First-principles data

Calculations on Al2Cu4Mg3 (space group C2/m) with r²SCAN yield a volume of 16.1 A^3/atom.
With r²SCAN, we obtain for Rh3MgB2 (space group P6/mmm) a single-crystal elastic constant C11 of 338 GPa, a single-crystal elastic constant C12 of 164 GPa, a single-crystal elastic constant C13 of 121 GPa, a single-crystal elastic constant C33 of 480 GPa and a single-crystal elastic constant C44 of 99.9 GPa.
Calculations on Heusler SnTiPd2 (space group Fm-3m) with r²SCAN yield a theoretical electronic band gap of 0.00 eV.
Calculations on PtCo4 (space group I4/m) (parallel magnetic moments) with LDA yield a net magnetization of 1.31 Bohr magnetons per atom.
Calculations on n-type conduction in bismuth oxysulfide (Bi2O2S) (space group Pnnm) with HSE06 with spin–orbit coupling yield a thermopower S with 1e+18 carriers/cm³ at 600 K of -406 μV K⁻¹, a thermopower S with 1e+19 carriers/cm³ at 600 K of -216 μV K⁻¹ and a thermopower S with 1e+20 carriers/cm³ at 600 K of -78 μV K⁻¹.
With r²SCAN+rVV10, we obtain for SnSrBr4 (space group C2/m) a layer exfoliation energy of 9.9 meV/Å², an exfoliation energy of 56 meV per atom and an exfoliation energy E_exf referenced to a more stable stacking sequence of 10.6 meV/Å².
With r²SCAN, we obtain for Sc2Pt (space group Pnma) a superconducting gap parameter Δ of 0.093 meV, a London penetration depth λL of 110 nm, a superconducting coherence length of 290 nm, an electronic specific heat coefficient γ including electron-phonon enhancement of 11 mJ/(K² mol of formula units), a DOS at EF summed over both spin channels of 1.01 per eV per atom and an intraband plasma frequency Ωp of 2.2 eV.
Calculations on GaScO3 (space group R-3) with r²SCAN (remark: without LO-TO splitting) yield a maximum zone-center phonon frequency (no LO-TO splitting) of 678 1/cm.
Calculations on ZnS(110) contacted by Au with r²SCAN yield an interface energy of 1.05 J/m².
Calculations on n-type conduction in GaInCuAgTe4 (space group I-4) with r²SCAN with spin–orbit coupling (remark: The undoped crystal's own electrons and holes change the coefficient by 10 μV/K or more up to 10¹⁸ per cm³ at 900 K, and the second set's often at heavier doping and lower temperature too. Those values hang on the gap, and on giving electrons and holes the same relaxation time. r2SCAN usually makes a gap too narrow. HSE06 gives these bands a gap of 0.90 eV) yield a peak τ-scaled power factor σS²/τ at 300 K under the constraint abs(S) ≥ 100 μV K⁻¹ of 0.89 ×10¹⁰ W/(m K² s) and a peak τ-scaled power factor σS²/τ at 600 K under the constraint abs(S) ≥ 100 μV K⁻¹ of 8.4 ×10¹⁰ W/(m K² s).
Calculations on fluorine on the oxygen site (F_O) in GeSe2O6 (space group Pa-3) (under the most favorable growth conditions for the defect) with r²SCAN with HSE06 band edges yield a formation energy ΔEf with the Fermi level at the center of the bandgap of 0.84 eV.
Calculations on Al4In2Y3 (space group C2/m) with r²SCAN yield a minimum Al–Al interatomic distance of 2.60 Å, an In–Al nearest-neighbor distance of 2.71 Å and an Y–Al nearest-neighbor distance of 3.13 Å.